Fe3Ir [No. 123]; DFT (r2SCAN); Fe 3d projected DOS at the Fermi level (states/eV per Fe atom): 0.30; Ir 5d projected DOS at the Fermi level (states/eV per Ir atom): 0.29
copper germanide [No. 221]; DFT (r2SCAN); Cu 3d projected DOS at the Fermi level (states/eV per Cu atom): 0.11; Ge 4s projected DOS at the Fermi level (states/eV per Ge atom): 0.092; Ge 4p projected DOS at the Fermi level (states/eV per Ge atom): 0.49
ZrTaNb [No. 74]; DFT (r2SCAN); Zr 4d projected DOS at the Fermi level (states/eV per Zr atom): 1.76; Ta 5d projected DOS at the Fermi level (states/eV per Ta atom): 1.39; Nb 4d projected DOS at the Fermi level (states/eV per Nb atom): 1.32
CoIr7 [Fm-3m]; DFT (r2SCAN); Co 3d projected DOS at the Fermi level (states/eV per Co atom): 0.93; Ir 5d projected DOS at the Fermi level (states/eV per Ir atom): 0.68